crystal & symmetry & method & magnetic moment per atom [Bohr magnetons per atom] \\
\hline
NaYRuH6 & F-43m & DFT (LDA) & 0.00 \\
Na4RhO4 & I4/m & DFT (r2SCAN) & 0.00 \\